First-principles data

crystal & symmetry & functional & volume of the unit cell (Z = 2) [Å³] & volume per atom [Å³] \\
\hline
Ti8Sb & P63/mmc & r2SCAN meta-GGA & 320.2 & 17.79 \\